| Crystal | Space group | Theory | Result |
|---|---|---|---|
| triclinic BaSrGdNbO6 | P-1, no. 2 | DFT (r2SCAN) | spontaneous magnetization 0.55 T |
| monoclinic K2Co(CO3)2·4H2O | P21/c, no. 14 | r2SCAN+U+rVV10 | spontaneous magnetization 0.15 T |
| tetragonal BaMnRuAs2 | I-4m2, no. 119 | DFT (r2SCAN) | spontaneous magnetization 0.28 T; spin polarisation at the Fermi level 7 % |
| tetragonal YSc2Au2 | P4/mbm, no. 127 | DFT (r2SCAN) | spontaneous magnetization 0.063 T; spin polarisation at the Fermi level -3 % |
| tetragonal Sr5In2Ge | I4/mcm, no. 140 | DFT (r2SCAN) | spontaneous magnetization 0.064 T; spin polarisation at the Fermi level 12 % |
| triclinic Rb2NaMn3F12 | P-1, no. 2 | r2SCAN+U | spontaneous magnetization 0.52 T |
| cubic CaLu2 | Fd-3m, no. 227 | DFT (r2SCAN) | spontaneous magnetization 0.079 T; spin polarisation at the Fermi level -21 % |
| Ni6AgAl | P4/mmm | DFT (r2SCAN) | spontaneous magnetization 0.36 T; spin polarisation at the Fermi level -52 % |